With PET-MAD-S 1.6 (machine-learned potential), we obtain for VNbTa2O10 (space group Pm) a cell volume V of 242.0 Å³ and a number of formula units Z of 1. With r2SCAN meta-GGA, we obtain for Pt2MoW (space group Pmm2) a volume of the conventional unit cell (4 atoms) of 60.75 Å³. With EAM (force field), we obtain for CoPt2Cu (space group C2/m) a cell volume of 103.0 Å³ and a number of formula units Z of 2. With BLYP+D3(BJ), we obtain for ZnHg2Mg2S5 (space group Cm) a unit-cell volume (20 atoms) of 457.2 Å³ and a volume per atom of 22.86 Å³. With r2SCAN meta-GGA, we obtain for Ga2NiBa (space group R-3m) a unit cell volume (hexagonal axes, Z = 3) of 271.8 Å³ and a volume per atom of 22.65 Å³. Calculations on AlIn4N2As3 (space group R3m) with DFT (PBE) yield a unit cell volume (hexagonal axes) of 674.7 Å³ and a number of atoms in the cell of 30. Calculations on hexagonal lithium antimonide (space group P6_3/mmc) with DFT (PBEsol) yield a volume of the conventional unit cell (Z = 2) of 155.3 Å³. Calculations on V3Ge (space group P4/mmm) with r2SCAN meta-GGA yield a unit cell volume (Z = 1) of 53.72 Å³. Calculations on ZnCuZr4 (space group P4/mmm) with DFT (PBEsol) yield a unit cell volume of 115.1 Å³, a number of formula units Z of 1 and a volume per atom of 19.18 Å³. Calculations on TeSO (space group Pbca) with r²SCAN+rVV10 yield a volume of the conventional unit cell (24 atoms) of 489.1 Å³. Calculations on copper disulfide (space group C2/m) with r2SCAN meta-GGA yield a unit cell volume (Z = 6) of 299.9 Å³. Calculations on dysprosium(III) sulfide (space group R-3c) with r2SCAN meta-GGA yield a cell volume (hexagonal axes) of 756.6 Å³ and a number of atoms in the cell of 30. Calculations on CdPd2La (space group R-3m) with SCAN+rVV10 yield a unit cell volume (hexagonal axes) of 260.3 Å³ and a number of formula units Z of 3. With PET-OMAD-S (machine-learned potential), we obtain for hafnium orthosilicate (space group P-6m2) a volume of the conventional unit cell of 274.8 Å³, a number of atoms in the cell of 12 and a volume per atom of 22.90 Å³. With r²SCAN+rVV10, we obtain for Bi2Sc2BaS (space group P4/mmm) a unit cell volume of 173.0 Å³, a number of formula units Z of 1 and a volume per atom of 28.83 Å³. With DFT (PBEsol), we obtain for YLaK2Te4 (space group C2/m) a cell volume (Z = 2) of 575.8 Å³. With DFT (PBE), we obtain for Zr3Si3N8 (space group P-6) a cell volume (Z = 1) of 195.2 Å³. Calculations on TiCu2Ga (space group P4/mmm) with r²SCAN+SOC yield a conventional cell volume of 54.61 Å³ and a number of formula units Z of 1. Calculations on 6H-zinc(II) sulfide with DFT-LDA yield a unit cell volume (Z = 6) of 224.5 Å³. Calculations on SrEuSb2As2 (space group Pm) with r2SCAN meta-GGA yield a unit cell volume (6 atoms) of 168.1 Å³. With EAM (force field), we obtain for CuAg2Pt3 (space group P-3m1) a conventional cell volume of 87.50 Å³ and a number of atoms in the cell of 6. Calculations on cadmium diarsenide (space group I4_122) with PET-OMat-S+D3(BJ) (machine-learned potential) yield a unit-cell volume of 299.7 Å³, a number of formula units Z of 4 and a volume per atom of 24.98 Å³. Calculations on YCaAsS (space group R3m) with DFT (PBEsol) yield a cell volume (hexagonal axes, 12 atoms) of 280.3 Å³ and a volume per atom of 23.36 Å³. Calculations on ZnSrAsI (space group R-3m) with r²SCAN+D3(BJ) yield a volume of the unit cell (hexagonal axes) of 707.8 Å³ and a number of formula units Z of 6.